Calculated properties

At the r2SCAN+U+rVV10 level, monoclinic CsCrBr3 (space group C2/c, no. 15) shows a m*h,b of 4.1 m_0, a hole effective mass along the a axis of 4.5 m_0 and an out-of-plane hole effective mass (⊥ ab) of 44 m_0.
At the r2SCAN+rVV10 level, triclinic C12H12Cu3N8 (space group P-1, no. 2) shows an effective mass of holes at 2° to the b-axis of 0.86 m_0, a hole effective mass at 9° from the normal to the ab plane of 5.9 m_0 and a hole eff. mass (8° from bc-plane normal) of 20 m_0.
According to r2SCAN+rVV10, tetragonal ZnIn2Se4 (space group P-42m, no. 111) has a hole eff. mass (ab plane) of 0.72 m_0 and an effective mass of holes in the c direction of 0.86 m_0.
According to r2SCAN+U, monoclinic ZnCrP2O7 (space group P2_1/c, no. 14) has a hole effective mass along [101] of 7.4 m_0 and a m*h,b of 35 m_0.
At the r2SCAN+rVV10 level, monoclinic Tl2MnNp2S6 (space group C2/m, no. 12) shows a hole effective mass along a direction 2° from [101] of 3.3 m_0, a m*h,b of 5.2 m_0 and a hole effective mass along a direction 7° from [10−1] of 6.8 m_0.
At the r2SCAN level, orthorhombic Sr2GeO4 (space group Pnma, no. 62) shows a m*h,b of 2.6 m_0, a hole effective mass along the a axis of 4.9 m_0 and an effective mass of holes in the c direction of 7.2 m_0.
At the r2SCAN+rVV10 level, rhombohedral Ba8As3PCl4 (space group R-3m, no. 166) shows a hole eff. mass (ab plane) of 2.6 m_0 and an effective mass of holes in the c direction of 9.7 m_0.
At the r2SCAN+U level, Li3Mn3Ti2O10 (space group P-1) shows an effective mass of holes at 9° to the b-axis of 1.5 m_0, a hole effective mass at 11° from the normal to the ab plane of 7.8 m_0 and a mh* (14° from a) of 22 m_0.
According to r2SCAN, triclinic Sn2Si2O7 (space group P-1, no. 2) has a hole effective mass mh* at 12° from the b* axis of 4.0 m_0 and a mh* (6° from a) of 21 m_0.
At the r2SCAN level, hexagonal RbLiBeF4 (space group P6_3, no. 173) shows an effective mass of holes in the c direction of 5.0 m_0.
At the r2SCAN level, monoclinic Sc2GeO5 (space group C2/c, no. 15) shows a hole effective mass at 31° from the normal to the ab plane of 1.4 m_0, a mh* (31° from a) of 4.3 m_0 and a m*h,b of 29 m_0.
At the r2SCAN level, monoclinic Ba2Sb2O5 (space group P2_1/c, no. 14) shows an effective mass of holes in the c direction of 1.3 m_0, a m*h,b of 1.3 m_0 and a hole effective mass along a* of 19 m_0.
According to r2SCAN, orthorhombic Li2AgPtF8 (space group Cmmm, no. 65) has a hole effective mass along the a axis of 1.9 m_0 and an effective mass of holes in the c direction of 16 m_0.
At the r2SCAN level, 39H-SiC shows a hole eff. mass (ab plane) of 1.2 m_0. Experimentally, SiC (4H, P63mc) has a hole mass of 0.66 m_e (in the basal plane, uppermost valence band, optically detected cyclotron resonance).
At the r2SCAN+rVV10 level, trigonal Cs3K(TeO3)2 (space group P-3m1, no. 164) shows a hole eff. mass (ab plane) of 19 m_0 and an effective mass of holes in the c direction of 2.5 m_0.
At the r2SCAN level, SrHoIO6 (space group P-31c) shows a hole eff. mass (ab plane) of 4.8 m_0 and an effective mass of holes in the c direction of 9.8 m_0.